crystal, symmetry, theory, birefringence Δn, refraction index
TiVO4, I4_1md, "HSE06, on the structure from r2SCAN+U, of the electrons alone, at long wavelengths", 0.033, 2.616
Ba3HfTi2O9, P-3m1, "r2SCAN, of the electrons alone, at long wavelengths", 0.007, 2.312
LaAgTi2O6, R32, "r2SCANh, of the electrons alone, at long wavelengths", 0.028, 2.455